First-principles data

r2SCAN run on HfNbCu2Sn4 (space group P4mm, tetragonal) finished: cell volume V = 153.5 Å³, number of atoms in the cell = 8, volume per atom = 19.19 Å³
r2SCAN run on Y2Cu4AlGa3 (space group Amm2, orthorhombic) finished: cell volume V = 339.4 Å³, number of atoms in the cell = 20
r2SCAN run on Cs2CdTl7 (space group P42/mcm) finished: cell volume V = 724.2 Å³, number of atoms in the cell = 20
r2SCAN run on Mg2LaAs2 (space group P-3m1, trigonal) finished: cell volume V = 120.6 Å³, number of atoms in the cell = 5
PET-MAD-S 1.6 (machine-learned potential) run on In3Ga3P5As (space group P3m1, trigonal) finished: cell volume V = 280.7 Å³, number of formula units Z = 1
PET-OMAD-S (machine-learned potential) run on In5P4As (space group I-4m2, tetragonal) finished: cell volume V = 519.1 Å³, number of formula units Z = 2, volume per atom = 25.96 Å³
PBE run on Sn2P2S6 (space group Pc) finished: cell volume V (20 atoms) = 507.6 Å³
r2SCAN run on ThCuSi (space group P63/mmc, hexagonal) finished: cell volume V (Z = 2) = 121.5 Å³
r2SCANh run on Ba3Tb2P4S16 (space group Pbcn, orthorhombic) finished: cell volume V = 2539 Å³, number of formula units Z = 4, volume per atom = 25.39 Å³
PBEsol run on K2TlScBr6 (space group Fm-3m, cubic) finished: cell volume V = 1478 Å³, number of formula units Z = 4, volume per atom = 36.94 Å³
r2SCAN+rVV10 run on AgCu2SbO4 (space group Pm, monoclinic) finished: cell volume V (72 atoms) = 948.2 Å³, volume per atom = 13.17 Å³
LDA run on Si3CGe2 (space group P3m1, trigonal) finished: cell volume V (6 atoms) = 102.3 Å³, volume per atom = 17.05 Å³
r2SCAN+rVV10 run on K2SnBi (space group Pbcm, orthorhombic) finished: cell volume V = 582.2 Å³, number of atoms in the cell = 16
LDA+U run on ZnBi2ZrO6 (space group R3, rhombohedral) finished: cell volume V (hexagonal axes) = 387.0 Å³, number of formula units Z = 3
r2SCAN run on MgTe (space group F-43m, cubic) finished: cell volume V (Z = 4) = 270.6 Å³, volume per atom = 33.82 Å³
r2SCAN+rVV10 run on C10H4O2S4 (space group P-1, triclinic) finished: cell volume V (Z = 2) = 503.2 Å³
r2SCAN+rVV10 run on MnBi (space group P4/nmm, tetragonal) finished: cell volume V = 113.6 Å³, number of atoms in the cell = 4
r2SCAN+rVV10 run on SrCaBe(SO4)F4 (space group I-4m2, tetragonal) finished: cell volume V = 308.9 Å³, number of formula units Z = 2
GFN1-xTB (tight binding) run on Sn4SiCGe4 (space group P1, triclinic) finished: cell volume V (Z = 1) = 231.6 Å³
r2SCAN run on Ca6SeTe5 (space group C2/m, monoclinic) finished: cell volume V (Z = 2) = 753.2 Å³
r2SCAN run on Li2B2O3F2 (space group Ccc2) finished: cell volume V (36 atoms) = 338.0 Å³
r2SCAN run on Ag2CdHgAs2S6 (space group P1, triclinic) finished: cell volume V = 271.6 Å³, number of atoms in the cell = 12, volume per atom = 22.63 Å³
rev-vdW-DF2 run on BiInS3 (space group Cmc21, orthorhombic) finished: cell volume V (20 atoms) = 538.3 Å³, volume per atom = 26.91 Å³
r2SCAN+rVV10 run on Cs3HgBr5 (space group I4/mcm) finished: cell volume V (Z = 4) = 1405 Å³
mBEEF run on HfZrSbAs (space group P-3m1, trigonal) finished: cell volume V = 341.6 Å³, number of atoms in the cell = 16, volume per atom = 21.35 Å³
r2SCAN run on FeMn2S4 (space group C2/m, monoclinic) (remark: doubtful: the cell isn't fully relaxed) finished: cell volume V = 232.1 Å³, number of formula units Z = 2, volume per atom = 16.58 Å³
r2SCAN run on Cu5AlO4 (space group Pnna, orthorhombic) finished: cell volume V (40 atoms) = 462.8 Å³
SevenNet-l3i5 (machine-learned potential) run on Ba2Ni3PtP8 (space group P-4m2, tetragonal) finished: cell volume V (Z = 1) = 256.3 Å³
LDA run on zinc-blende SiGe finished: cell volume V = 167.5 Å³, number of formula units Z = 4, volume per atom = 20.94 Å³
r2SCAN+rVV10 run on HfAuNiCu (space group Pmmm, orthorhombic) finished: cell volume V (Z = 1) = 59.72 Å³
r2SCAN+rVV10 run on RuWO5 (space group P21/c, monoclinic) finished: cell volume V (Z = 4) = 308.6 Å³
r2SCAN run on Hf3MoSe6 (space group R-3, rhombohedral) finished: cell volume V (hexagonal axes, Z = 3) = 663.1 Å³